Calculated properties

Within PBEsol+DMFT, CrV₃Ta₂ [R-3m] is found to have an electronic specific-heat coefficient γ of 6.816 mJ/(mol K²). Ni5Rh6Ir [Cmmm] was studied in r2SCAN, where its energy above the ground-state hull equals 43 meV/atom, its cohesive energy equals 5.22 eV per atom, its total density of states (TDOS) at EF equals 1.11 per eV per atom, its bare electronic specific heat coefficient γ equals 31.4 mJ/(mol K²), its density equals 12.05 g/cc and its DFT+SOC formation energy equals 0.031 eV per atom. Within PBEsol, Sc₂AsSe [P4/mmm] is found to have a S(298.15 K) of 123.28 J/(mol K). Within PBEsol+DMFT, a thin film exposing the (11-20) face of Ga₂Pd₂LaBa (with a thickness of about 9 Å) is found to have an electronic specific-heat coefficient γ of 8.874 mJ/(mol K²). Bi₃HfSr [Pbcm] was studied in r2SCAN+rVV10, where its energy above the ground-state hull equals 22 meV/atom, its cohesive energy equals 3.78 eV per atom, its total density of states (TDOS) at EF equals 0.51 per eV per atom, its bare electronic specific heat coefficient γ equals 6.05 mJ/(mol K²), its density equals 9.47 g/cc and its DFT+SOC formation energy equals -0.528 eV per atom. Within r2SCAN, BaSr2In6O12 [P-6] is found to have a heat capacity at constant volume (50 K) of 80 J/(mol K), a heat capacity at constant volume (100 K) of 202 J/(mol K), a heat capacity at constant volume (200 K) of 361 J/(mol K), a heat capacity at constant volume (298 K) of 435 J/(mol K), a heat capacity at constant volume (600 K) of 498 J/(mol K) and a heat capacity at constant volume (1000 K) of 514 J/(mol K). PdSc₂Si₃ [P6₃/mmc] was studied in r2SCAN, harmonic, at constant volume, where its CV(298 K) from r2SCAN harmonic phonons equals 132.0 J/(mol K). Within PBEsol+DMFT, IrPd₇ [Fm-3m] is found to have an electronic specific-heat coefficient γ of 20.144 mJ/(mol K²). Within r2SCAN, Al₂InPdSc₄ [R-3m] is found to have an energy above the ground-state hull of 86 meV/atom, a cohesive energy of 4.28 eV per atom, a total density of states (TDOS) at EF of 0.50 per eV per atom, a bare electronic specific heat coefficient γ of 9.36 mJ/(mol K²) and a density of 4.76 g/cc. Within r2SCAN, La2Rh4SnAs3 [P-4m2] is found to have an energy above the ground-state hull of 72 meV/atom, a cohesive energy of 5.12 eV per atom, a total density of states (TDOS) at EF of 0.73 per eV per atom, a bare electronic specific heat coefficient γ of 17.2 mJ/(mol K²), a density of 8.90 g/cc and a DFT+SOC formation energy of -0.968 eV per atom. Within r2SCAN, harmonic, at constant volume, DyTaO4 [P-1] is found to have a CV(298 K) from r2SCAN harmonic phonons of 114.6 J/(mol K). Within a learned potential, quasi-harmonic to first order, at constant pressure, without any electrons' part, on a structure that the potential relaxed and DFT didn't, Mg₃ScB₈ [P6/mmm] is found to have a heat capacity at constant pressure at 300 K by a learned potential of 193 J/(mol K).